Computed values

Compound, Space group, Theory, Result
Cu2HgGeSe2S2, C2, r2SCAN+rVV10, cell volume 338.9 Å³; number of atoms in the cell 16
YNi2Si2, "I4/mmm, No. 139", r2SCAN, cell volume (10 atoms) 148.0 Å³
Al4SbPAs2, "Pm, No. 6", r2SCAN, conventional cell volume 190.1 Å³; number of atoms in the cell 8
defect pyrochlore NaSbO3, -, PBE, unit cell volume (Z = 16) 1122 Å³; volume per atom 14.02 Å³
hexagonal InN, -, LAK, cell volume V (Z = 2) 64.90 Å³; volume per atom 16.22 Å³
CuPt-ordered GaAlAs2, R3m, PET-OMAD-S (machine-learned potential), cell volume (hexagonal axes) 274.0 Å³; number of atoms in the cell 12
PtNiGeSi, Pmc21, r2SCAN, unit cell volume 112.9 Å³; number of atoms in the cell 8
SrW2O6, "C2/m, No. 12", HISS+SOC, cell volume V 248.9 Å³; number of atoms in the cell 18